Simulation summary

| Compound | Space group | Theory | Magnetic moment per atom [μ_B/atom] |
|---|---|---|---|
| Ca6ZrSe8 | Fm-3m | r2SCAN+rVV10 | 0.00 |
| HfRh<sub>2</sub>Au | Fm-3m, no. 225 | r2SCAN | 0.00 |
| MnAs<sub>2</sub> | C2/m, no. 12 | r2SCAN | 0.00 |
| ZrRhBi | P6<sub>3</sub>mc, no. 186 | r2SCAN | 0.00 |